DFT results

Formula	Symmetry	Method	Remark	Result
Ga3InTe4	#156	PBE+D3(BJ)	-	unit cell volume (16 atoms) 495.8 Å³; volume per atom 30.99 Å³
Zn2Na3SbO6	#12	DFT (r2SCAN)	-	cell volume V (24 atoms) 265.9 Å³
U2RbO6	#63	DFT (r2SCAN)	-	unit cell volume (Z = 4) 666.7 Å³
NbCoCa2O6	#14	r2SCAN+U	-	cell volume V 220.4 Å³; number of atoms in the cell 20
Ir6SiGe	I-42m	rSCAN	-	cell volume V 225.2 Å³; number of formula units Z 2; volume per atom 14.07 Å³
hafnium titanate	#119	DFT-PBEsol	-	volume of the unit cell (12 atoms) 152.4 Å³; volume per atom 12.70 Å³
Ag2B	P-3m1	DFT (LDA)	-	unit cell volume (6 atoms) 78.82 Å³; volume per atom 13.14 Å³
C15b Ni5Hf	-	DFT (r2SCAN)	-	unit cell volume 289.9 Å³; number of atoms in the cell 24
HfTiRu2O8	P2/m	DFT-PBE	-	unit cell volume (12 atoms) 135.2 Å³
CCl2F2	Fdd2	r2SCAN+rVV10	-	unit cell volume 751.2 Å³; number of formula units Z 8; volume per atom 18.78 Å³
Cu6Co3TiZr2	#65	EAM (force field)	doubtful: it relaxed to a cell whose proportions differ from the given one's by over 8%	unit cell volume (48 atoms) 638.0 Å³
RbTlFeCrVO5(PO4)	Pnma	r2SCAN+U	-	unit cell volume (Z = 4) 882.6 Å³; volume per atom 14.71 Å³
PtPdEu2Ge6	#38	DFT (r2SCAN)	-	unit cell volume (20 atoms) 402.3 Å³
α-ZnP2	P43212	DFT (r2SCAN)	-	cell volume V (Z = 8) 471.8 Å³; volume per atom 19.66 Å³
SnSi3	P3m1	PET-OMAD-S (machine-learned potential)	-	unit cell volume (4 atoms) 93.00 Å³; volume per atom 23.25 Å³
MoZrN2	#187	SevenNet-0 (machine-learned potential)	-	conventional cell volume 43.19 Å³; number of formula units Z 1
VTa3S6	#182	DFT (r2SCAN)	-	unit cell volume 353.0 Å³; number of formula units Z 2
HoPO4	I41/amd	rev-vdW-DF2	-	unit cell volume 284.9 Å³; number of formula units Z 4
Ni2Pd2SeSTe2	#156	DFT-PBE	-	unit cell volume 146.2 Å³; number of formula units Z 1
CsCuTe	R-3	DFT (r2SCAN)	-	unit cell volume (hexagonal axes, Z = 18) 2034 Å³
InGa5P3As3	Pm	PET-OMat-S (machine-learned potential)	-	unit cell volume (12 atoms) 278.6 Å³
lanthanum yttriate	#164	DFT (LDA)	-	volume of the conventional unit cell 142.2 Å³; number of formula units Z 2; volume per atom 14.22 Å³
TaNaN2	#166	r2SCAN+rVV10	-	unit cell volume (hexagonal axes) 141.2 Å³; number of atoms in the cell 12
BaRuS2O8	#12	hybrid DFT (HSE06)	-	conventional cell volume (24 atoms) 340.3 Å³; volume per atom 14.18 Å³
C12H10I2CdN2O4	#2	r2SCAN+D3(BJ)	-	cell volume V 390.5 Å³; number of formula units Z 1
Cd3CrTe4	#215	DFT-PBEsol	-	unit cell volume 261.6 Å³; number of atoms in the cell 8; volume per atom 32.70 Å³
InBiAu	#216	DFT (r2SCAN)	-	volume of the conventional unit cell 320.1 Å³; number of atoms in the cell 12
Rh3Nb	#194	MACE-MPA-0 (machine-learned potential)	-	cell volume V 118.7 Å³; number of atoms in the cell 8
Hf2NbN3	Cmmm	PET-OMAD-S (machine-learned potential)	-	cell volume 266.8 Å³; number of formula units Z 4; volume per atom 11.12 Å³
bcc elemental tantalum	-	DFT (r2SCAN)	-	volume of the conventional unit cell 36.21 Å³; number of atoms in the cell 2
TiZr3N4	#65	DFT-PBEsol	-	cell volume V (16 atoms) 179.4 Å³
NiGe	P213	HSE12s	-	unit cell volume 100.8 Å³; number of formula units Z 4; volume per atom 12.60 Å³